DFT results

* VFe5Pt6 (Cmmm, orthorhombic): DFT-r2SCAN cell volume (Z = 2) 335.0 Å³, volume per atom 13.96 Å³